Calculated properties

crystal	symmetry	case	theory	remark	result
Zn8Ag2Ir	#71	(001) surface plane, 11.3 Å film	OFR2	doubtful	density of states within about 0.2 eV of the Fermi energy 0.336 states/eV per atom
Sr6AlFeO2	Fm-3m	-1% uniaxial strain along [111]	optB88-vdW+U	-	density of states within about 0.2 eV of the Fermi energy 1.216 states/eV per atom; spin polarisation near the Fermi level -62.54 %; largest on-site spin moment 3.554 Bohr magnetons